Computed values

Task: estimate the r2SCAN result for trigonal SrCaZn2Si2 (P-3m1).
Answer: K_0 58 GPa

Task: estimate the PET-OMat-S (machine-learned potential) result for cubic CaRu4Sb12 (Im-3).
Answer: K_0 85 GPa

Q: What does r2SCAN give for La2Zn2SbAsO2 (P4mm)?
A: The K_0 is 70 GPa.

Q: What does r2SCAN give for tetragonal Ba2LaCu2NbO8 (I4/mcm)?
A: The K_0 is 133 GPa.

Task: estimate the r2SCAN result for Ni8GeAs2 (C2/m).
Answer: K_0 184 GPa

Q: What does r2SCAN+D4 give for cubic CsPbCl3?
A: The K_0 is 25 GPa.
Measurements on CsPbCl3 (Pm-3m) find a bulk modulus of 20.5 GPa (cubic perovskite, 323 K, adiabatic, from single-crystal constants, pulse ultrasonic elastic constants).

Q: What does r2SCAN+D4 give for rock-salt HfC?
A: The K_0 is 248 GPa.
When it is measured, the bulk modulus is 242 GPa (B1 NaCl, 298 K).

Q: What does r2SCAN+rVV10 give for rhombohedral BiSc3Te2 (R-3m)?
A: The K_0 is 68 GPa.

Q: What does r2SCAN give for TiCoIr6 (P4/mmm)?
A: The K_0 is 319 GPa.

Task: estimate the r2SCAN+U result for Sr2LuWO6 (C2/m).
Answer: K_0 155 GPa

Q: What does r2SCAN+rVV10 give for rhombohedral Cd9Br16 (R-3)?
A: The K_0 is 42 GPa.

Task: estimate the r2SCAN+rVV10 result for Sr6In2NF (Fm-3m).
Answer: K_0 36 GPa

Q: What does PBEsol give for orthorhombic CoCuInSb (Pmn21)?
A: The K_0 is 118 GPa.

Q: What does r2SCAN give for monoclinic Mn3PtS6 (C2/m)?
A: The K_0 is 54 GPa.

Task: estimate the r2SCAN result for cubic CaGd2O4 (Fd-3m).
Answer: K_0 114 GPa

Q: What does PET-OMAD-S (machine-learned potential) give for monoclinic ordered Ca2Se0.5S2.5 (Cm)?
A: The K_0 is 49 GPa.

Q: What does vdW-DF2 give for hexagonal Nb4AlC3 (P63/mmc)?
A: The K_0 is 190 GPa.

Task: estimate the r2SCAN result for spinel Na2MoO4.
Answer: K_0 60 GPa

Task: estimate the r2SCAN result for tetragonal Mn2FeSn (P4/mmm).
Answer: K_0 92 GPa

Task: estimate the r2SCAN result for rhombohedral Sc4MgZnAl2 (R-3m).
Answer: K_0 74 GPa

Task: estimate the r2SCAN result for orthorhombic La2Ga2Ge (Cmcm).
Answer: K_0 69 GPa

Q: What does r2SCAN give for orthorhombic Ir2InP (Pmmn)?
A: The K_0 is 189 GPa.

Q: What does r2SCAN give for monoclinic Ir2VTe6 (C2/m)?
A: The K_0 is 73 GPa.

Q: What does r2SCAN give for tetragonal LiCa2C3H (P4/mbm)?
A: The K_0 is 80 GPa.